Simulation summary

| crystal | space group | functional | cell volume V (Z = 2) [Å³] |
|---|---|---|---|
| Ba2Sr3Pd | Immm, no. 71 | SevenNet-0 (machine-learned potential) | 616.5 |